Computed values

[r2SCAN meta-GGA] Hf2Sn (space group P63/mmc): magnetic moment = 0.00 μB/formula unit
[r²SCAN+rVV10] Sr2VSeS4 (space group P-1): magnetic moment = 0.00 μB/formula unit
[TM] CrAg3 (space group Pm-3m) (remark: another spin order may be lower): magnetic moment = 4.50 μB/formula unit
[r2SCAN meta-GGA] Mg4V4Cr5Cu4Zn3Sn4 (space group C2/m): magnetic moment = 0.00 μB/formula unit